DFT results

1. Ca2LaRh2 (No. 71): DFT-r2SCAN distance to the convex hull 37 meV per atom, cohesive energy 4.29 eV/atom, density of states at the Fermi energy 0.46 per eV per atom, γ_band 5.45 mJ/(mol K²), density 5.69 g/cm^3
2. TiTe (P63/mmc): DFT-r2SCAN distance to the convex hull 57 meV per atom, cohesive energy 4.24 eV/atom, density of states at the Fermi energy 0.48 per eV per atom, γ_band 2.26 mJ/(mol K²), density 6.29 g/cm^3, SOC-corrected formation energy -0.755 eV/atom
3. Ag8Zn2Ga (No. 12): DFT-r2SCAN distance to the convex hull 22 meV per atom, cohesive energy 2.62 eV/atom, density of states at the Fermi energy 0.26 per eV per atom, γ_band 6.6 mJ/(mol K²), density 9.70 g/cm^3
4. Ca3Pd3Cu2 (No. 63): DFT-r2SCAN distance to the convex hull 74 meV per atom, cohesive energy 3.76 eV/atom, density of states at the Fermi energy 0.35 per eV per atom, γ_band 6.56 mJ/(mol K²), density 5.81 g/cm^3